Compound; Space group; Theory; Result
ZnAl₃O₅; #166; r²SCAN; "unit cell volume (hexagonal axes) 1345 Å³; number of atoms in the cell 135; volume per atom 9.960 Å³"
SnSi₃Ge₄; #38; GFN1-xTB (tight binding); "conventional cell volume 386.1 Å³; number of formula units Z 2; volume per atom 24.13 Å³"
Cd2WMoO8; P2; GGA-PBEsol; "unit cell volume 149.1 Å³; number of formula units Z 1"
Sc4BiP2; Cmcm; r²SCAN; "conventional cell volume (28 atoms) 611.5 Å³; volume per atom 21.84 Å³"
Cu₂SnCl₆; #146; r2SCAN+D3(BJ); conventional cell volume (hexagonal axes, Z = 3) 617.4 Å³
La₂SnN₂S₂; #187; GGA-PBE; unit cell volume (7 atoms) 146.4 Å³
Ru2Rh3Pt3; Immm; r²SCAN; cell volume V (Z = 2) 227.5 Å³
KAlO₂; #194; SevenNet-l3i5 (machine-learned potential); "unit-cell volume 92.39 Å³; number of formula units Z 2; volume per atom 11.55 Å³"